YNi4Cu8 (I4/mmm), (310) surface, no spin
functional: DFT (r2SCAN)
E_surf: 1.9 J m-2

Ga4C3 (gallium carbide) (R-3m, rhombohedral), +1.6% isotropic strain within the (0001) plane
functional: hybrid DFT (HSE06)
strain perpendicular to the (0001) plane: -0.704 %

Zn2SiO5 (Imm2, orthorhombic), Zn 2p level, reference: zinc, in space group 194
functional: DFT (r2SCAN)
binding energy below the valence band edge: 1020.76 eV
ΔBE: -1.04 eV
core-level shift excluding final-state screening: -3.62 eV
BE shift due to core-hole screening: 2.57 eV

Li7Mn20O40 (lithium manganese oxide) (Cm, monoclinic)
functional: r2SCANh
calculated Eg: 1.6 eV

PtSi/ZnSe(001) interface
functional: DFT (r2SCAN)
specific interfacial energy: 1.03 J m-2

TiO2(B)
functional: DFT (r2SCAN)
distance to the convex hull: 0.0 meV atom⁻¹
cohesive energy: 6.78 eV/atom
mass density: 3.72 g/cm^3
lab value: density = 3.73 g/cm³ (TiO2(B), monoclinic); TiO2 (phase not stated): cohesive energy = 1913 kJ/mol (atomisation enthalpy at 298 K)

K-Pt-Ga compound KPt4Ga4 (I422, tetragonal)
functional: DFT (r2SCAN)
ΔHf: -0.6 eV/atom

Co-Rh compound Co3Rh (Pm-3m, cubic)
functional: DFT (r2SCAN)
mass density: 9.765 g/cm^3
average nearest-neighbor distance: 2.562 Å
cell length a: 3.623 Å
average distance from the Co site to its 12 nearest neighbors: 2.562 Å

cubic Hf3N4 (I-43d, cubic)
functional: r2SCAN+rVV10
second-order elastic constant C33: 433 GPa
second-order elastic constant C44: 119 GPa
second-order elastic constant C66: 119 GPa

Ta-Cr-Mn-Co compound Ta2CrMn2Co (C2/m, monoclinic)
functional: DFT-PBEsol
minimum optical phonon frequency ω_min at the Γ point (imaginary modes negative): 118.2 cm⁻¹

Ba-Pt-Au-Bi compound Ba2Pt3AuBi4 (P-4m2, tetragonal)
functional: r2SCAN+rVV10
mass density: 11.8 g/cm^3

Na2SnS3 (sodium tin sulfide) (Cmc2_1, orthorhombic)
functional: AMSET without the carriers' screening of phonons (r2SCAN's bands fitted to HSE06's, with spin-orbit coupling)
AMSET-calculated electron mobility μe at 600 K: 10 cm²/Vs
AMSET-calculated power factor (PF) at 600 K, maximised over electron concentration: 1.5 μW/(cm K²)
S (AMSET, ne = 10¹⁹ cm⁻³, T = 600 K): -273 μV K⁻¹
zT_max (n-type, 600 K, assumed κ_lat): 0.08
second-best-axis μn at 600 K computed with AMSET: 10 cm²/Vs
inverse electron lifetime due to polar phonons in the impurity-free crystal at 600 K: 308.0 per ps